{"formula": "BaCa₃Ti₄O₁₂", "sg": "P4/mmm", "xc": "r²SCAN", "volume of the unit cell [Å³]": 235.2, "number of formula units Z": 1, "volume per atom [Å³]": 11.76}